[DFT-r2SCAN] hexagonal ScAuSn (P6₃mc, no. 186): ρλ along the worst axis = 150 ×10⁻¹⁶ Ω m²
[DFT-r2SCAN] tetragonal Mg₆Ir₂Zn (P4₂/mnm, no. 136): ρλ along the worst axis = 25.1 ×10⁻¹⁶ Ω m²
[DFT-r2SCAN] LaInGa2 (P4/mmm): ρλ along the worst axis = 14.6 ×10⁻¹⁶ Ω m²
[DFT-r2SCAN] orthorhombic Mg₂CuZn₂ (Cmc2₁, no. 36): ρλ along the worst axis = 30.1 ×10⁻¹⁶ Ω m²
[DFT-r2SCAN] tetragonal BaCu₄Al₈ (I4/mmm, no. 139): ρλ along the worst axis = 18.4 ×10⁻¹⁶ Ω m²
[DFT-r2SCAN] hexagonal Mg₂Cu₃Al (P6₃/mmc, no. 194): ρλ along the worst axis = 17.1 ×10⁻¹⁶ Ω m²
[DFT-r2SCAN] orthorhombic Zr₂AuZn (Amm2, no. 38): ρλ along the worst axis = 29.6 ×10⁻¹⁶ Ω m²
[DFT-r2SCAN] monoclinic Mg₁₇AuAl₁₁ (Cm, no. 8): ρλ along the worst axis = 21.1 ×10⁻¹⁶ Ω m²
[DFT-r2SCAN] rhombohedral Mg₂Rh₃Sn₂ (R3m, no. 160): ρλ along the worst axis = 21.0 ×10⁻¹⁶ Ω m²
[DFT-r2SCAN] tetragonal Ni₆GaSe₂ (I4mm, no. 107): ρλ along the worst axis = 41.9 ×10⁻¹⁶ Ω m², transport spin polarization = 12 %
[DFT-r2SCAN] orthorhombic Rh₅In₆ (Immm, no. 71): ρλ along the worst axis = 29.3 ×10⁻¹⁶ Ω m²
[DFT-r2SCAN] tetragonal La₃Ga₂Al (P4/mmm, no. 123): ρλ along the worst axis = 35.7 ×10⁻¹⁶ Ω m²
[DFT-r2SCAN] orthorhombic Ni₅Pt₃ (Cmmm, no. 65): ρλ along the worst axis = 6.61 ×10⁻¹⁶ Ω m², transport spin polarization = 23 %
[DFT-r2SCAN] hexagonal SrCa₂Ge₆ (P6/mmm, no. 191): ρλ along the worst axis = 25.7 ×10⁻¹⁶ Ω m²
[DFT-r2SCAN] tetragonal TbRu₂Ge₂ (I4/mmm, no. 139): ρλ along the worst axis = 19.4 ×10⁻¹⁶ Ω m²
[DFT-r2SCAN] monoclinic Mg₂Ni₂Al (C2/c, no. 15): ρλ along the worst axis = 23.9 ×10⁻¹⁶ Ω m²
[r²SCAN+rVV10] BaRhAgSb2 (P4/nmm): ρλ along the worst axis = 37.9 ×10⁻¹⁶ Ω m²
[DFT-r2SCAN] monoclinic Hf₄MnNiP₂ (Pm, no. 6): ρλ along the worst axis = 51.9 ×10⁻¹⁶ Ω m²
[r²SCAN+rVV10] rhombohedral Y₈CN₃ (R3̄m, no. 166): ρλ along the worst axis = 419 ×10⁻¹⁶ Ω m²
[DFT-r2SCAN] hexagonal Y₇Ni₅In₆Ge₃ (P6̄, no. 174): ρλ along the worst axis = 117 ×10⁻¹⁶ Ω m²
[DFT-r2SCAN] Ba4InBi (C2/c): ρλ along the worst axis = 129 ×10⁻¹⁶ Ω m², transport spin polarization = 11 %
[DFT-r2SCAN] tetragonal TiPd₆Ag (P4/mmm, no. 123): ρλ along the worst axis = 11.9 ×10⁻¹⁶ Ω m²
[DFT-r2SCAN] rhombohedral CaBi₃O₆ (R3̄, no. 148): ρλ along the worst axis = 150 ×10⁻¹⁶ Ω m²
[DFT-r2SCAN] monoclinic ZrCu₃Zn₉ (C2/m, no. 12): ρλ along the worst axis = 16.1 ×10⁻¹⁶ Ω m²
[DFT-r2SCAN] monoclinic TiRh₂P₁₂ (C2/c, no. 15): ρλ along the worst axis = 91.5 ×10⁻¹⁶ Ω m², transport spin polarization = -40 %
[DFT-r2SCAN] monoclinic CoNiIr₂ (C2/m, no. 12): ρλ along the worst axis = 7.14 ×10⁻¹⁶ Ω m², transport spin polarization = 17 %
[r²SCAN+rVV10] Zr4PTe5 (C2/m): ρλ along the worst axis = 177 ×10⁻¹⁶ Ω m²
[DFT-r2SCAN] orthorhombic HfTi₂IrAu₂Al₃ (Amm2, no. 38): ρλ along the worst axis = 44.4 ×10⁻¹⁶ Ω m²
[DFT-r2SCAN] orthorhombic Ca₂Pd₂Sn (Immm, no. 71): ρλ along the worst axis = 38.6 ×10⁻¹⁶ Ω m²
[DFT-r2SCAN] tetragonal CaRhAs (I4/mmm, no. 139): ρλ along the worst axis = 57.5 ×10⁻¹⁶ Ω m²
[DFT-r2SCAN] Cr3Rh4Si (I4/mmm): ρλ along the worst axis = 22.9 ×10⁻¹⁶ Ω m²
[r²SCAN+rVV10] Sr2Pd2Sb3 (Cmcm): ρλ along the worst axis = 73.4 ×10⁻¹⁶ Ω m²